First-principles data

crystal, functional, remark, phonon contribution to the thermal conductivity at 300 K [W/m-K]
"glassy Fe-Co-Nb-P (18 at.% Co, 8 at.% Nb and 7 at.% P, balance Fe)", DFT-r2SCAN, a learned potential made the glass; this method failed its lab check, 0.87
"glassy Co-B-Fe (30 at.% B and 11 at.% Fe, balance Co)", DFT-r2SCAN, a learned potential made the glass; this method failed its lab check, 0.95
"glassy Co-Nb-Ta-Zr (6 at.% Nb, 6 at.% Ta and 5 at.% Zr, balance Co)", DFT-r2SCAN, a learned potential made the glass; this method failed its lab check, 0.79
"glassy Fe-B-Hf (16 at.% B and 12 at.% Hf, balance Fe)", DFT-r2SCAN, a learned potential made the glass; this method failed its lab check, 0.67
"glassy Co-B-Ta (22 at.% B and 12 at.% Ta, balance Co)", DFT-r2SCAN, a learned potential made the glass; this method failed its lab check, 0.70
"glassy Co-Cr-B (30 at.% Cr and 13 at.% B, balance Co)", DFT-r2SCAN, a learned potential made the glass; this method failed its lab check, 0.90
"glassy Fe-P-Nb (17 at.% P and 12 at.% Nb, balance Fe)", DFT-r2SCAN, a learned potential made the glass; this method failed its lab check, 0.82
"glassy W-Cu-Fe (25 at.% Cu and 17 at.% Fe, balance W)", DFT-r2SCAN, a learned potential made the glass; some cells are partly ordered; this method failed its lab check, 0.54
"glassy Co-Ta (19 at.% Ta, balance Co)", DFT-r2SCAN, a learned potential made the glass; this method failed its lab check, 0.66